DFT results

| Formula | Space group | System | Functional | Remark | Result | experiment |
|---|---|---|---|---|---|---|
| RbGeO6I | P312 | neutral He interstitial, 27-atom cell, from the pure elements | GGA-PBEsol | - | formation enthalpy 0.13 eV | - |
| CrNiO₃ | R3̄, #148 | - | GGA-PBEsol | - | min. optical phonon freq. at Γ (imag. as negative) 174.4 cm-1 | - |
| Ca₄MgF₁₀ | I4/m, #87 | electrons as charge carriers | HSE06 + SOC | - | 300 K Seebeck coefficient when doped to 1e+18 carriers per cubic centimeter -419 μV K⁻¹; 300 K Seebeck coefficient when doped to 1e+19 carriers per cubic centimeter -227 μV K⁻¹; 300 K Seebeck coefficient when doped to 1e+20 carriers per cubic centimeter -76 μV K⁻¹ | - |
| NaLiSiB₃ | R3̄m, #166 | - | HSE | - | calculated lowest direct bandgap 2.14 eV | - |
| Bi₂GeS₄ | R3̄m, #166 | - | HSE | - | calculated E_g 1.22 eV | - |
| Ti₆MnGe₂ | P6̄2m, #189 | - | r²SCAN | - | Re(ε) at 633 nm -0.27; Im(ε) at 633 nm 20 | - |
| CaSc₂S₃ | P3̄m1, #164 | - | r²SCAN | - | imaginary part of the dielectric constant due to interband transitions at 3 eV 0.73; imaginary part of the dielectric constant due to interband transitions at 5 eV 6.3 | - |
| In2AsN | P4/mmm | - | optB88-vdW | doubtful: the cell and its end members may not have kept one structure | mixing enthalpy with respect to Fm3̄m InN and Fm3̄m InAs 416.5 meV per atom | - |
| double perovskite Ba₂MgWO₆ (110) surface | Fm3̄m, #225 | - | r²SCAN | - | E_surf 1.16 J/m^2 | - |
| LaOBr | P4/nmm, #129 | - | r²SCAN | - | principal component of the electric field gradient at the lanthanum site 10.6 ×10²¹ V/m²; η_Q(La) 0.00; La quadrupolar coupling magnitude 52.7 MHz; highest zero-field quadrupole resonance frequency of the La nuclei 11.3 MHz; principal component of the electric field gradient at the oxygen site 0.173 ×10²¹ V/m²; η_Q(O) 0.00 | - |
| Cu3Co | Pmmm | - | DFT-LDA | - | density of states within about 0.2 eV of the Fermi energy 0.867 states/eV per atom; ⟨v_F⟩ 3.008 10⁵ m/s; spin polarization near the Fermi level -61.46 %; largest on-site spin moment 1.358 μ_B | - |
| In₂Te₅ (201̄) surface | C2/m, #12 | outermost layer Te, subsurface Te and In, from the bulk band edges | HSE | - | surface electron affinity (EA) 4.09 eV | - |
| As₂S₃ | Pmn2₁, #31 | - | HSE | - | calculated lowest direct bandgap 3.05 eV | As2S3 (phase not stated): smallest direct gap 2.9 eV (single crystal, optical absorption and reflectivity) |
| CoPt₂ | P3̄m1, #164 | - | r²SCAN | - | optical reflectivity R at 450 nm 64 %; optical reflectivity R at 550 nm 71 %; optical reflectivity R at 633 nm 70 %; optical reflectivity R at 650 nm 70 % | - |
| Au₂Ag (100) surface | Cmcm, #63 | 10.2 Å thick film | r2SCAN+D3(BJ) | - | density of states within about 0.2 eV of the Fermi energy 0.265 states/eV per atom | - |
| C₈H₆O₆Pb | P1̄, #2 | - | r2SCAN+rVV10 | - | average phonon frequency of the Pb atoms 73 cm-1; average phonon frequency of the H atoms 1673 cm-1; average phonon frequency of the C atoms 906 cm-1; average phonon frequency of the O atoms 472 cm-1 | - |
| CdC₇H₂O₆·3H₂O | P1, #1 | - | HSE | - | electronic dielectric constant 2.71; refractive index 1.65; Δn 0.312; sub-gap reflectivity R 0.060; electronic polarisability 20.8 Å³ per formula unit | - |
| V₃Te₄ | C2/m, #12 | - | r²SCAN | - | magnetic moment 1.00 μ_B/atom | - |
| Sc2Ti3O9 | Cmcm | - | r²SCAN | - | crystal density 3.71 g/cm3; E_coh per atom 6.90 eV atom⁻¹ | - |
| RbCr₂PaO₈ | C2/m, #12 | - | r²SCAN | - | nearest-neighbour Cr–O distance 1.59 Å; nearest-neighbour Pa–O distance 2.13 Å; nearest-neighbour Rb–O distance 3.07 Å | - |
| Cs₃Sb₂Br₉ | P3̄m1, #164 | - | r2SCAN+rVV10 | - | average phonon frequency of the Cs atoms 42 cm-1; average phonon frequency of the Sb atoms 121 cm-1; average phonon frequency of the Br atoms 82 cm-1 | - |
| ZnCdHg3S2Te3 | Pm | +0.5% biaxial strain in the (001) plane | r²SCAN | - | atomic volume 30.2 Å³ per atom | - |
| Cs₂AgScCl₆ | Fm3̄m, #225 | - | r²SCAN | - | magnetic moment 0.00 μ_B/atom | - |
| WSi₂N₄/ZrS₃ bilayer | - | - | r2SCAN+rVV10 | - | interlayer binding energy 19.4 meV/Å²; interfacial distance 3.30 Å; interface dipole Δ -0.0992 eV | - |